Compound & Space group & Theory & Result \\
\hline
tetragonal SnCd₃S₄ & No. 121 & PBEsol & unit cell volume (Z = 2) 424.0 Å³; volume per atom 26.50 Å³ \\
wurtzite boron monophosphide & - & GFN1-xTB (tight binding) & unit cell volume (Z = 2) 47.93 Å³ \\
trigonal InAl₅N₆ & No. 156 & PBEsol & unit cell volume (Z = 1) 134.9 Å³ \\
monoclinic LiBePdBr₅ & No. 11 & r2SCAN+rVV10 & unit cell volume 401.1 Å³; number of formula units Z 2 \\
trigonal Cs₂PbSnI₆ & No. 164 & HSE06 & unit cell volume (10 atoms) 501.9 Å³ \\
LaMgNiAl & Cmc21 & r2SCAN & unit cell volume (Z = 4) 325.8 Å³; volume per atom 20.36 Å³ \\
tetragonal AgInTe₂ (silver indium ditelluride) & No. 123 & r2SCAN & unit cell volume (4 atoms) 109.1 Å³; volume per atom 27.28 Å³ \\
monoclinic YSc₂In₂N₅ & No. 15 & MACE-MPA-0 (machine-learned potential) & unit cell volume (40 atoms) 511.9 Å³ \\
monoclinic WHfTe₄ & No. 8 & BEEF-vdW & unit cell volume (12 atoms) 340.9 Å³ \\
Ga4TeSe3 & P3m1 & PBE+D3(BJ) & unit cell volume 414.7 Å³; number of atoms in the cell 16 \\
orthorhombic Sc₂IrGa₃ & No. 69 & r2SCAN & unit cell volume 823.7 Å³; number of formula units Z 8; volume per atom 17.16 Å³ \\
orthorhombic B₂NAs & No. 44 & rVV10 & unit cell volume 446.1 Å³; number of atoms in the cell 32 \\
tetragonal Zr₄GeSb & No. 124 & r2SCAN & unit cell volume (12 atoms) 256.7 Å³ \\
cubic KHgBr₃ & No. 221 & PBEsol & unit cell volume (Z = 1) 166.2 Å³ \\
hexagonal TaRuAl & No. 189 & MS1 & unit cell volume 138.4 Å³; number of formula units Z 3 \\
tetragonal RhAu₃Cu₄ & No. 139 & LDA & unit cell volume 213.0 Å³; number of atoms in the cell 16 \\